{"compound": "SnTiO3", "space_group": "Imma, No. 74", "method": "MACE-MPA-0 (machine-learned potential)", "conventional cell volume (20 atoms) [Å³]": 247.9}
{"compound": "Zr3GeO8", "space_group": "Amm2", "method": "rigid-ion Morse (force field)", "conventional cell volume [Å³]": 259.4, "number of formula units Z": 2, "volume per atom [Å³]": 10.81}
{"compound": "SiTe2", "space_group": "Pa-3, No. 205", "method": "PET-OMat-S (machine-learned potential)", "conventional cell volume (Z = 4) [Å³]": 324.6}
{"compound": "CdThSe3", "space_group": "Cmcm, No. 63", "method": "r2SCAN+rVV10", "conventional cell volume [Å³]": 510.4, "number of atoms in the cell": 20}
{"compound": "NaAg3SiSe4", "space_group": "P-43m, No. 215", "method": "PBEsol", "conventional cell volume [Å³]": 256.7, "number of atoms in the cell": 9, "volume per atom [Å³]": 28.52}
{"compound": "KTlCuBr4", "space_group": "P21/m, No. 11", "method": "r2SCAN+rVV10", "conventional cell volume (Z = 2) [Å³]": 427.4}
{"compound": "CdBe3Te4", "space_group": "I-42m, No. 121", "method": "PBEsol", "conventional cell volume (Z = 2) [Å³]": 395.9}
{"compound": "Mg2NiRhSb2", "space_group": "Ibam, No. 72", "method": "r2SCAN", "conventional cell volume [Å³]": 453.6, "number of atoms in the cell": 24}
{"compound": "SrMgAu2Si2", "space_group": "P-3m1, No. 164", "method": "PET-OMat-S (machine-learned potential)", "conventional cell volume (Z = 1) [Å³]": 123.9}
{"compound": "orthorhombic perovskite BaPbO3", "method": "HSEsol", "conventional cell volume [Å³]": 302.9, "number of formula units Z": 4, "volume per atom [Å³]": 15.14}
{"compound": "Pb8SSe7", "space_group": "Amm2", "method": "rev-vdW-DF2", "conventional cell volume [Å³]": 928.8, "number of formula units Z": 2}
{"compound": "Na5H3F2", "space_group": "C2/m, No. 12", "method": "r2SCAN", "conventional cell volume [Å³]": 259.6, "number of atoms in the cell": 20}
{"compound": "La6MgIn", "space_group": "Fm-3m", "method": "r2SCAN", "conventional cell volume [Å³]": 1063, "number of formula units Z": 4, "volume per atom [Å³]": 33.23}
{"compound": "WC-type MoN", "space_group": "P-6m2, No. 187", "method": "TPSS", "conventional cell volume [Å³]": 20.39, "number of formula units Z": 1, "volume per atom [Å³]": 10.20}
{"compound": "WNi6Zn", "space_group": "P4/mmm", "method": "r2SCAN", "conventional cell volume [Å³]": 90.15, "number of atoms in the cell": 8}
{"compound": "LiSeAsS", "space_group": "Pm, No. 6", "method": "HSE06", "conventional cell volume [Å³]": 82.96, "number of formula units Z": 1}
{"compound": "NbSe2", "space_group": "R-3m", "method": "r2SCAN+D3(BJ)", "conventional cell volume (hexagonal axes) [Å³]": 398.6, "number of formula units Z": 6}
{"compound": "AuBiO2", "space_group": "P4mm", "method": "PBEsol", "conventional cell volume (Z = 1) [Å³]": 60.77}
{"compound": "Au6AgIn3", "space_group": "P21/m", "method": "r2SCAN", "conventional cell volume [Å³]": 403.6, "number of formula units Z": 2}
{"compound": "CaMnO3", "space_group": "Cmcm, No. 63", "method": "r2SCAN+U", "conventional cell volume (Z = 8) [Å³]": 412.4}
{"compound": "YScGa2N4", "space_group": "R3m, No. 160", "method": "r2SCAN", "conventional cell volume (hexagonal axes, 48 atoms) [Å³]": 538.8}
{"compound": "Al8BiAs7", "space_group": "F-43m", "method": "r2SCAN", "conventional cell volume (Z = 4) [Å³]": 1531}
{"compound": "MgBeZn2Te4", "space_group": "P3m1, No. 156", "method": "PET-MAD-S 1.6 (machine-learned potential)", "conventional cell volume (8 atoms) [Å³]": 226.4}
{"compound": "VTaS4", "space_group": "Pnc2, No. 30", "method": "MACE-MPA-0 (machine-learned potential)", "conventional cell volume (Z = 2) [Å³]": 228.0}
{"compound": "Ca2Cu4InSn3", "space_group": "P-4m2, No. 115", "method": "r2SCAN", "conventional cell volume [Å³]": 208.3, "number of formula units Z": 1, "volume per atom [Å³]": 20.83}
{"compound": "zinc-blende GaN", "method": "PBEsol", "conventional cell volume [Å³]": 90.91, "number of formula units Z": 4}
{"compound": "CsCl-type MgPd", "method": "MACE-MPA-0 (machine-learned potential)", "conventional cell volume (2 atoms) [Å³]": 32.14}
{"compound": "RhCuAl2", "space_group": "P4/mmm, No. 123", "method": "HSEsol", "conventional cell volume [Å³]": 51.56, "number of atoms in the cell": 4}
{"compound": "Ta2NbN3", "space_group": "Imm2, No. 44", "method": "PBEsol", "conventional cell volume [Å³]": 255.7, "number of atoms in the cell": 24}
{"compound": "CoSi2", "space_group": "I4/mcm, No. 140", "method": "PBEsol", "conventional cell volume [Å³]": 143.0, "number of formula units Z": 4}
{"compound": "MgCu2Ga", "space_group": "P4/mmm, No. 123", "method": "PBEsol", "conventional cell volume [Å³]": 55.46, "number of atoms in the cell": 4}
{"compound": "Mo3Al", "space_group": "Cmcm, No. 63", "method": "SevenNet-l3i5 (machine-learned potential)", "conventional cell volume (16 atoms) [Å³]": 250.2}